[r2SCAN] monoclinic CaZn₄Ge₂ (No. 10): unscreened Drude plasma energy = 5.65 eV, lowest unscreened intraband plasma energy over electric-field directions = 5.49 eV, energy of the lowest-lying plasmon = 13.74 eV, solar absorptance of an opaque sample = 40 %, VLT (10 nm film) = 15 %, energy width ΔE of the hyperbolic window = 0.00 eV
[r2SCAN] trigonal TaMo₂ (No. 164): unscreened Drude plasma energy = 7.30 eV, lowest unscreened intraband plasma energy over electric-field directions = 7.01 eV, energy of the lowest-lying plasmon = 11.39 eV, localized surface plasmon resonance quality factor −ε1/ε2 at 633 nm = 0.08, solar absorptance of an opaque sample = 34 %, VLT (10 nm film) = 18 %